Simulation summary

## hafnium titanate (HfTiO4) (#12)
PBEsol results
cell volume: 301.0 Å³
number of atoms in the cell: 24